Computed values

compound & space group & case & method & remark & result \\
\hline
a-Si$_{0.95}$Zr$_{0.05}$O$_x$N$_y$ (N/(N+O) = 0.23) & - & - & r2SCAN+rVV10 & a learned potential made the glass & electronic dielectric constant 2.71; static relative permittivity 5.58 \\
PtAgAu$_4$ & Cmmm & - & r²SCAN & - & unscreened free-carrier plasma energy ħω_p 6.65 eV; smallest principal Drude plasma energy ħω_p 6.26 eV; plasmonic FOM (−Re ε/Im ε) at 633 nm 0.58; absorptance averaged over the solar spectrum in the opaque limit 31 %; daylight transmission at 10 nm thickness 30 %; width of the hyperbolic region 0.00 eV \\
KRh2SbAs & I4mm & - & r²SCAN & - & imaginary part of the interband dielectric function at 3 eV 8.5; imaginary part of the interband dielectric function at 5 eV 5.3 \\
UMn6Ge6 & Immm & - & r²SCAN & the magnetic order is undecided & magnetic moment 0.90 μ_B/atom \\
alpha-quartz SiO$_2$ & - & C atom occupying an O lattice site paired with an As atom occupying a Si lattice site (C$_{\mathrm{O}}$–As$_{\mathrm{Si}}$) & r²SCAN & As_Si–C_O(+4) may not be converged; As_Si–C_O can rearrange into a lower defect; the host may rearrange around As_Si–C_O(+2); the host may rearrange around As_Si–C_O(+4) & transition level ε(4+/2+) measured from the VBM -0.37 eV \\
HgIn$_2$SnI$_4$ & C2/m & - & r2SCAN+rVV10 & - & m$_e$* 0.31 m0 \\
Ba$_2$IrO$_4$ & I4/mmm & (110)-plane biaxial strain: +1%, cell clamped out of plane & PET-MAD-S 1.6 (machine-learned potential) & - & lowest q = 0 optical phonon frequency ν$_{opt}$ (minus sign if imaginary) 93.37 cm^-1 \\
Pt$_6$GaSi & I$\bar{4}$2m & - & r²SCAN & - & D(E$_F$) with spin-orbit interaction 0.58 per eV per atom \\
ZrSnSSe3 & P3m1 & at 1.5 GPa & HSE06+D3 & without LO-TO splitting & highest Γ-point phonon frequency 323 cm^-1 \\
monoclinic As$_2$Se$_3$ & P2$_1$/c & As antisite on the Se site (As$_{\mathrm{Se}}$), 4e site (0.13, 0.62, 0.6) & HSE & further charges may be stable & emission linewidth at 300 K for hole capture by the -1 charge state 0.32 eV \\
Ni$_7$GaAs$_2$Te$_2$ & I4/mmm & - & r²SCAN & - & modulus of the arsenic nuclear quadrupole coupling e²Qq/h 46.4 MHz; highest pure quadrupole resonance frequency of arsenic 23.2 MHz; main component V$_{zz}$ of the EFG tensor at Te -1.47 ×10²¹ V/m²; (V$_{xx}$ − V$_{yy}$)/V$_{zz}$ at the Te site 0.00 \\
TiNb5N6 & R32 & - & LDA & - & mean density of states in a window of roughly ±0.4 eV centred on E$_F$ 0.337 states/eV per atom \\